DFT results

At the r²SCAN level, BNi2Y in P6222 shows a colour CIELAB (L*) of 78, a colour CIELAB (a*) of 1, a colour CIELAB (b*) of 0.00 and a colour CIELAB (C*) of 1.
According to r2SCAN with spin–orbit coupling, AgLaNi4 in F-43m has an orbital moments (spins along a, La) of -0.004 μB and an orbital moments (spins along a, Ni) of 0.039 μB.
According to r2SCAN+rVV10 shifted to the HSE06 gap, F2HgINa in P21/m has a refractive index at long wavelengths of 1.93, an electronic permittivity of 3.72, a refractive index at 589 nm of 2.01, a birefringence at long wavelengths of 0.307, a birefringence at 589 nm of 0.359 and a Abbe number of 14.
According to HSE06, KMgO9P3 in R3 has a theoretical least direct gap of 7.55 eV and a theoretical band gap with spin-orbit coupling of 7.51 eV.